DFT results

Boltzmann equation in r²SCAN+rVV10, with S's mass set to 79 run on VCs3Te3S (space group Pnma, orthorhombic), temperature: 300, mass of: S, mass: 79.0 finished: r2SCAN Boltzmann-transport lattice thermal conductivity κ_lat at 300 K, averaged over x, y and z, with the mass of one element artificially changed = 0.19 W/mK, largest principal value of the r2SCAN BTE lattice thermal conductivity tensor at 300 K with the mass of one element artificially altered = 0.20 W/mK, r2SCAN BTE phonon thermal conductivity κph in the direction of poorest heat conduction at 300 K, with one element assigned a different mass = 0.19 W/mK, lattice thermal conductivity anisotropy κ_max/κ_min at 300 K with one element's mass changed (BTE, r2SCAN) = 1.08, κ_lat (avg., isotopically pure, 300 K, r2SCAN-BTE, mass of one element modified) = 0.19 W/mK, mean relative phonon linewidth at 300 K (BTE, r2SCAN, one element's mass changed) = 6.90 %
Boltzmann equation in r²SCAN+rVV10, with Al's mass set to 114.8 run on Al2Te2Se (space group Cc, monoclinic), temperature: 300, mass of: Al, mass: 114.8 finished: r2SCAN Boltzmann-transport lattice thermal conductivity κ_lat at 300 K, averaged over x, y and z, with the mass of one element artificially changed = 4.05 W/mK, largest principal value of the r2SCAN BTE lattice thermal conductivity tensor at 300 K with the mass of one element artificially altered = 5.10 W/mK, r2SCAN BTE phonon thermal conductivity κph in the direction of poorest heat conduction at 300 K, with one element assigned a different mass = 3.32 W/mK, lattice thermal conductivity anisotropy κ_max/κ_min at 300 K with one element's mass changed (BTE, r2SCAN) = 1.54, κ_lat (avg., isotopically pure, 300 K, r2SCAN-BTE, mass of one element modified) = 4.10 W/mK, mean relative phonon linewidth at 300 K (BTE, r2SCAN, one element's mass changed) = 1.03 %
Boltzmann equation in r²SCAN, with Ba's mass set to 87.6 run on Ba2AlTaO6 (space group Fm-3m), temperature: 300, grain: 20, mass of: Ba, mass: 87.6 finished: r2SCAN Boltzmann-transport lattice thermal conductivity κ_lat at 300 K, averaged over x, y and z, with the mass of one element artificially changed = 8.12 W/mK, largest principal value of the r2SCAN BTE lattice thermal conductivity tensor at 300 K with the mass of one element artificially altered = 8.12 W/mK, r2SCAN BTE phonon thermal conductivity κph in the direction of poorest heat conduction at 300 K, with one element assigned a different mass = 8.12 W/mK, lattice thermal conductivity anisotropy κ_max/κ_min at 300 K with one element's mass changed (BTE, r2SCAN) = 1.00, κ_lat (avg., isotopically pure, 300 K, r2SCAN-BTE, mass of one element modified) = 8.14 W/mK, mean relative phonon linewidth at 300 K (BTE, r2SCAN, one element's mass changed) = 1.80 %